| Formula | Symmetry | Case | Method | Result |
|---|---|---|---|---|
| Bi2Cs3 | C2/c | - | r2SCAN+rVV10 | Re(ε) at 633 nm 6.9; dielectric loss factor ε″ at 633 nm wavelength 1.9 |
| In4Mg2Ca | I4/mmm | - | r2SCAN | average partial charge on calcium by Bader partitioning 1.37 e; average partial charge on magnesium by Bader partitioning 1.43 e; average partial charge on indium by Bader partitioning -1.06 e |
| Ni2Pd5Cu4Au | P-3m1 | - | r2SCAN | bulk modulus B_0 171 GPa |
| AgCuSn | F-43m | Pb substituting for Ag, 1 in 8 | PBEsol | mean density of states in a window of roughly ±0.4 eV centred on E_F 0.356 states/eV per atom |